First-principles data

CoPt₃O₆ (space group Cmmm)
functional: derived from the RPA on the spins' coupling (on r²SCAN+U's orbitals)
remark: too small to rank the orders
lead of the best antiparallel order over parallel spins by the RPA: 2 meV per magnetic atom